r2SCAN run on Cu5S4 (#121) finished: magnetic moment = 0.00 μB/formula unit
HSE06 run on Ca3Mg3Ni4O12 (#65) (remark: another spin order may be lower) finished: magnetic moment = 4.00 μB/formula unit
r2SCAN run on Cs2CeCl6 (#164) finished: magnetic moment = 0.00 μB/formula unit
LAK run on CoPtPdNi (Pmmm) (remark: another spin order may be lower) finished: magnetic moment = 3.92 μB/formula unit
HSE06+D3 run on TaOCl2 (#12) finished: magnetic moment = 0.00 μB/formula unit
HSE06 run on Ag2BeSiS4 (#82) finished: magnetic moment = 0.00 μB/formula unit
HSE06 run on BaCuSbSe3 (P21/m) finished: magnetic moment = 0.00 μB/formula unit
r²SCAN+rVV10 run on TiCoBi (#216) finished: magnetic moment = 0.00 μB/formula unit
PBEsol run on fergusonite PrNbO4 (remark: 4f moments left out) finished: magnetic moment = 0.00 μB/formula unit
r²SCAN+rVV10 run on CeCd(PO4)2 (#119) finished: magnetic moment = 0.00 μB/formula unit
r2SCAN run on Sr4Cu3ScO8 (#128) finished: magnetic moment = 0.00 μB/formula unit
r²SCAN+rVV10 run on Y2OBr2 (#12) (remark: the magnetic order is undecided) finished: magnetic moment = 1.03 μB/formula unit